First-principles data

| compound | symmetry | case | measured | method | remark | result |
|---|---|---|---|---|---|---|
| tetragonal erbium phosphate | - | fluorine substitutional on oxygen | - | DD-RSH-CAM | 4f levels left out | transition level (+/-) above Ev 6.33 eV; transition level (+/-) below Ec 3.78 eV |
| NdNiGa2 | Cmmm | - | - | r2SCAN | - | reflectance at a wavelength of 450 nm 38 %; reflectance at a wavelength of 550 nm 44 %; reflectance at a wavelength of 633 nm 49 %; reflectance at a wavelength of 650 nm 51 % |
| intermetallic CaAu4In2 | I4/mmm | -3% biaxial strain in the (100) plane | - | PET-OMat-S (machine-learned potential) | - | cell volume per atom 20.8 Å³ per atom |
| Rh2FeSn | I4/mmm | (213) surface | - | r2SCAN | - | γ_surf 1.69 J m-2 |
| AgNI | P21/c | - | - | r²SCAN+rVV10 | - | principal EFG component Vzz at the I site 16.7 ×10²¹ V/m²; asymmetry parameter of the electric field gradient at I 0.93; abs(CQ) for I 278 MHz; highest zero-field quadrupole resonance frequency of the I nuclei 74.4 MHz |
| Mn4Ta2O9 | P-3c1 | - | density = 6.81 g/cm³ (hexagonal, Mn4Nb2O9 type, X-ray density) | r2SCAN | - | calculated density 6.93 g/cm^3; signed distance to the hull of all other phases (positive above) -9 meV atom⁻¹; cohesion energy 6.14 eV atom⁻¹ |
| intermetallic Lu2IrCo | P4/mmm | at 10 GPa | - | MS-PBEl | - | density of states within about 0.2 eV of the Fermi energy 0.350 states/eV per atom; mean carrier speed at the Fermi energy 6.579 10⁵ m/s; spin polarization around the Fermi energy 6.67 %; largest local spin magnetic moment μ_spin 1.164 μB |
| intermetallic La4ZnAl3 | R-3m | - | - | r2SCAN | - | ωp 2.77 eV; root-mean-square Fermi velocity 3.43 ×10⁵ m/s; ρ·λ 30.6 ×10⁻¹⁶ Ω m²; lowest Drude plasma frequency 2.66 eV; largest principal value of ωp 2.82 eV; resistivity–mean free path product along the best axis 27.6 ×10⁻¹⁶ Ω m² |
| rock-salt yttrium monosulfide | - | - | a = 5.47 Å (NaCl type, at 1:1 composition, vacancies on both sublattices) | r²SCAN+D4 | - | a-axis lattice constant 5.509 Å |
| sodium lanthanum erbium sulfide Na3LaEr2S6 | C2/m | - | - | r²SCAN shifted to the HSE06 gap | 4f levels left out | E_onset (direct absorption, α = 1/μm) 3.92 eV; calculated offset of the absorption onset above the band gap 0.58 eV; E_onset (direct absorption, α = 10/μm) 4.06 eV; α_direct at λ = 589 nm 0.00 per μm; ideal solar conversion efficiency of a 0.5 micron thick PV cell without phonon-assisted absorption 0.2 % |
| SrNiRuAs2 | I-4m2 | - | - | r2SCAN | - | width of the magnon spectrum 138 meV |
| intermetallic RuCu3Al6 | P3m1 | neutral copper self-interstitial, 40-atom cell | - | OFR2 | - | density of states within about 0.4 eV of the Fermi energy 0.205 states/eV per atom |
| intermetallic PdPtAg2 | F222 | - | - | r2SCAN | - | density of states within about 0.4 eV of the Fermi energy 0.666 states/eV per atom; frequency of the highest optical mode at Γ in the computed cell 195.9 cm^-1; enthalpy of mixing ΔH_mix from the I41/amd end members PdAg and PtAg 0.193 meV atom⁻¹ |
| scheelite calcium tungstate | - | chlorine substitutional on oxygen | - | r²SCAN with HSE06 band edges | further charges may be stable | donor level (+/0) above Ev 3.78 eV; donor level (+/0) below Ec 1.90 eV |
| zirconium niobium aluminum boride ZrNb2AlB8 | P6/mmm | - | - | r2SCAN | - | occupation n_2p per B atom 2.6; mean energy of the filled boron 2p states measured from the Fermi level -5.75 eV |
| intermetallic Au3Mg4 | I4/mmm | - | - | rMS-RPBEl | - | density of states within about 0.2 eV of the Fermi energy 0.310 states/eV per atom |